Within r²SCAN+rVV10, Y$_{4}$GeBiTe$_{2}$ (P2/m) is found to have a field gradient Vzz (Ge) of 1.06 ×10²¹ V/m², a field gradient's asymmetry (Ge) of 0.28, a quadrupole coupling size (Ge) of 5.04 MHz, a highest NQR line (Ge) of 0.834 MHz, a field gradient Vzz (Bi) of 3.82 ×10²¹ V/m² and a field gradient's asymmetry (Bi) of 0.22.

Within GW (G₀W₀@r²SCAN), Zn$_{4}$TeSe$_{3}$ (P$\bar{4}$3m) is found to have a calculated band gap of 2.43 eV.

Within r²SCAN+DMFT at 600 K with J = 0.62 eV and a fixed double counting, Sm2CrCo3Si4 (P-4m2) (j: 0.62, double counting: fixed, bands: r2scan, kelvin: 600) (remark: 4f levels left out) is found to have a magnetic ions' share of the states at the poorer edge of the gap by DMFT, taken as 0 if there is no gap or a wide band sets it of 0.00 %.

Within DFT (r2SCAN), Zr3MnRu4 (P4/mmm) is found to have a bulk modulus of 188 GPa.

Within r²SCAN with HSE06 band edges, nitrogen on the oxygen site in Y$_{3}$O$_{4}$Br (Cmcm) (site 8f at 0 0.27 0.09, in the growth that favours it most) is found to have a formation energy with Fermi level at valence band top (charge +3) of -2.01 eV, a formation energy with Fermi level at valence band top (charge 0) of 2.17 eV and a formation energy with Fermi level at valence band top (charge -1) of 4.49 eV.

Within r²SCAN+rVV10, Fm-3m Au(111) on R-3c NdAlO3(0001), fit 4 is found to have a shortest distance across of 2.31 Å and an interface dipole of 1.15 eV.

La2NbO5 (I4/m) was studied in DFT (r2SCAN), where its elastic constant (C16) equals -20.9 GPa.

Within r²SCAN with spin–orbit coupling, electrons in LiGe (I4$_{1}$/a) (remark: The undoped crystal's own electrons and holes change the coefficient by 10 μV/K or more up to 10²⁰ per cm³ at 300 K, up to 10²¹ at 600 K and up to 10²¹ at 900 K, and the second set's often at heavier doping and lower temperature too. Those values, of which some even have their sign reversed, hang on the overlap, and on giving electrons and holes the same relaxation time. r2SCAN can close a real gap. HSE06 gives these bands no gap) is found to have a highest power factor over relaxation time (300 K) of 11 ×10¹⁰ W/(m K² s), a highest power factor over relaxation time (600 K) of 26 ×10¹⁰ W/(m K² s) and a highest power factor over relaxation time (900 K) of 34 ×10¹⁰ W/(m K² s).